Within r²SCAN+rVV10, rhombohedral HgSbAs (space group R3m, no. 160) is found to have an atomic volume of 29 Å³ per atom.